Simulation summary

Task: estimate the DFT (PBEsol) result for Al2PN in R3m.
Answer: incompressibility 112 GPa

Q: What does r2SCAN+rVV10 give for TlCsTe2 in I-4m2?
A: The V/N is 40.7 Å^3/atom.